First-principles data

Task: estimate the r2SCAN result for CaMg₄Cu₂ (P4₂/mnm).
Answer: unit cell volume 293.0 Å³, number of formula units Z 2 and volume per atom 20.93 Å³

Q: What does r2SCAN give for LiMnN₂ (P6₃/mmc)?
A: The unit cell volume is 63.20 Å³, the number of formula units Z is 2 and the volume per atom is 7.900 Å³.

Q: What does r2SCAN give for Y₃InN₄ (Pmn2₁)?
A: The unit cell volume (Z = 10) is 1195 Å³ and the volume per atom is 14.94 Å³.

Q: What does r2SCAN give for Sc₁₇Ir₆VO₃₆ (P1)?
A: The unit cell volume (Z = 1) is 699.6 Å³ and the volume per atom is 11.66 Å³.

Task: estimate the PET-OMat-S (machine-learned potential) result for Sc2YAlN4 (P4mm).
Answer: unit cell volume (8 atoms) 95.23 Å³

Task: estimate the PET-OMat-S (machine-learned potential) result for ordered AlP₀.₈Sb₀.₂ (R3m).
Answer: unit cell volume (hexagonal axes, 30 atoms) 673.7 Å³ and volume per atom 22.46 Å³

Q: What does MS1 give for IrPt (P4/nmm)?
A: The unit cell volume (Z = 2) is 57.31 Å³ and the volume per atom is 14.33 Å³.

Q: What does PBEsol give for pyrochlore La₂Hf₂O₇ (Fd-3m)?
A: The unit cell volume is 1228 Å³, the number of formula units Z is 8 and the volume per atom is 13.96 Å³.